{"compound": "Mg2FeTeO6", "space_group": "P1", "method": "r²SCAN+U shifted to the HSE06 gap", "refractive index at 589 nm for light polarized at 44° to a": 1.94, "index of refraction at 46° to the b-axis for a wavelength of 589 nm": 1.97, "n (λ = 589 nm, E at 48° to c)": 2.01}
{"compound": "V3OF11", "space_group": "P21, monoclinic", "method": "r²SCAN+U+rVV10 shifted to the HSE06 gap", "refractive index along the b axis at 589 nm": 1.71, "refractive index at 589 nm for light polarized at 4° to a": 1.73, "589 nm index of refraction with vibration direction nearly normal to (001)": 1.87}
{"compound": "K2Co3S4 (potassium cobalt sulfide)", "space_group": "Fmmm, orthorhombic", "method": "r²SCAN shifted to the HSE06 gap", "refractive index na at 589 nm": 2.96, "refractive index along the b axis at 589 nm": 2.94, "index of refraction along c at a wavelength of 589 nm": 2.43}
{"compound": "Mn3FeO8 (manganese iron oxide)", "space_group": "P63mc, hexagonal", "method": "r²SCAN+U shifted to the HSE06 gap", "refractive index at 589 nm (E ⊥ c)": 2.89, "index of refraction along c at a wavelength of 589 nm": 2.56}
{"compound": "K2NiF4-type barium orthoplumbate", "method": "r²SCAN shifted to the HSE06 gap", "refractive index at 589 nm (E ⊥ c)": 2.14, "index of refraction along c at a wavelength of 589 nm": 2.24}
{"compound": "RbLiCdS2 (rubidium lithium cadmium sulfide)", "space_group": "C2/m, monoclinic", "method": "r²SCAN+rVV10 shifted to the HSE06 gap", "n (λ = 589 nm, E at 31° to c)": 2.04, "refractive index at 589 nm for light polarized at 40° to a": 2.13, "refractive index along the b axis at 589 nm": 2.15}
{"compound": "Ag2TeSe2S", "space_group": "Cc, monoclinic", "method": "r²SCAN+rVV10 shifted to the HSE06 gap", "n (λ = 589 nm, E at 48° to c)": 3.70, "refractive index along the b axis at 589 nm": 3.92, "refractive index at 589 nm for light polarized at 28° to a": 5.18}
{"compound": "Cs2AuF6", "space_group": "C2/m", "method": "r²SCAN shifted to the HSE06 gap", "n (λ = 589 nm, E at 19° to c)": 1.67, "refractive index along the b axis at 589 nm": 1.69, "refractive index at 589 nm for light polarized at 19° to a": 1.79}
{"compound": "Na2LiOCl", "space_group": "P4/mmm, tetragonal", "method": "r²SCAN shifted to the HSE06 gap", "refractive index at 589 nm (E ⊥ c)": 1.66, "index of refraction along c at a wavelength of 589 nm": 1.63}
{"compound": "C6H17Ag2N3O5S2", "space_group": "P21, monoclinic", "method": "r²SCAN+rVV10 shifted to the HSE06 gap", "refractive index at 589 nm for light polarized at 21° to a": 1.84, "n (λ = 589 nm, E at 37° to c)": 1.88, "refractive index along the b axis at 589 nm": 1.91}
{"compound": "Cs3PdF5 (cesium palladium fluoride)", "space_group": "P4/mbm, tetragonal", "method": "r²SCAN shifted to the HSE06 gap", "refractive index at 589 nm (E ⊥ c)": 1.57, "index of refraction along c at a wavelength of 589 nm": 1.58}
{"compound": "Rb2CeBr4F2", "space_group": "C2/m, monoclinic", "method": "r²SCAN+rVV10 shifted to the HSE06 gap", "n (λ = 589 nm, E at 50° to c)": 1.73, "refractive index at 589 nm for light polarized at 38° to a": 1.95, "refractive index along the b axis at 589 nm": 2.01}
{"compound": "NaTlCa2O4", "space_group": "Imma", "method": "r²SCAN shifted to the HSE06 gap", "refractive index na at 589 nm": 2.08, "refractive index along the b axis at 589 nm": 2.06, "index of refraction along c at a wavelength of 589 nm": 2.20}
{"compound": "CsP7 (cesium phosphide)", "space_group": "Pbcm, orthorhombic", "method": "r²SCAN+rVV10 shifted to the HSE06 gap", "refractive index na at 589 nm": 2.71, "refractive index along the b axis at 589 nm": 2.77, "index of refraction along c at a wavelength of 589 nm": 3.02}
{"compound": "YGaTe3 (yttrium gallium telluride)", "space_group": "Ama2, orthorhombic", "method": "r²SCAN+rVV10 shifted to the HSE06 gap", "refractive index na at 589 nm": 3.51, "refractive index along the b axis at 589 nm": 3.07, "index of refraction along c at a wavelength of 589 nm": 3.45}
{"compound": "Fr2NpO4 (francium neptunium oxide)", "space_group": "I4/mmm, tetragonal", "method": "r²SCAN shifted to the HSE06 gap", "refractive index at 589 nm (E ⊥ c)": 2.03, "index of refraction along c at a wavelength of 589 nm": 2.01}
{"compound": "Ca3Ce2ThP6", "space_group": "C2/m", "method": "r²SCAN+rVV10 shifted to the HSE06 gap", "refractive index along the b axis at 589 nm": 3.73, "n (λ = 589 nm, E at 4° to c)": 3.06, "refractive index at 589 nm nearly normal to the bc plane": 3.72}
{"compound": "Cu2B2SeS3", "space_group": "C2, monoclinic", "method": "r²SCAN shifted to the HSE06 gap", "refractive index na at 589 nm": 2.85, "refractive index along the b axis at 589 nm": 2.88, "refractive index along c* at a wavelength of 589 nm": 2.94}
{"compound": "Sr3RuN3", "space_group": "Cmcm", "method": "r²SCAN shifted to the HSE06 gap", "refractive index na at 589 nm": 2.28, "refractive index along the b axis at 589 nm": 2.33, "index of refraction along c at a wavelength of 589 nm": 2.18}
{"compound": "Fe2PdO5", "space_group": "C2/c", "method": "r²SCAN+U shifted to the HSE06 gap", "refractive index at 589 nm nearly normal to the bc plane": 2.95, "n (λ = 589 nm, E at 4° to c)": 3.05, "refractive index along the b axis at 589 nm": 3.29}
{"compound": "EuOF", "space_group": "R-3m", "method": "r²SCAN shifted to the HSE06 gap", "refractive index at 589 nm (E ⊥ c)": 1.88, "index of refraction along c at a wavelength of 589 nm": 1.90}
{"compound": "K-Mg-Bi compound KMg4Bi3", "space_group": "P4/mmm, tetragonal", "method": "r²SCAN shifted to the HSE06 gap + SOC", "refractive index at 589 nm (E ⊥ c)": 3.93, "index of refraction along c at a wavelength of 589 nm": 4.02}
{"compound": "Na3Ca2AmO6 (sodium calcium americium oxide)", "space_group": "C2/m, monoclinic", "method": "r²SCAN shifted to the HSE06 gap", "refractive index along c* at a wavelength of 589 nm": 1.86, "refractive index along the b axis at 589 nm": 1.96, "refractive index na at 589 nm": 1.97}
{"compound": "BaYMnSe4 (barium yttrium manganese selenide)", "space_group": "P-1, triclinic", "method": "r²SCAN+rVV10 shifted to the HSE06 gap", "refractive index at 589 nm for light polarized at 3° to a": 1.06, "589 nm index of refraction with vibration direction nearly normal to (001)": 2.73, "index of refraction at 6° to the b-axis for a wavelength of 589 nm": 3.01}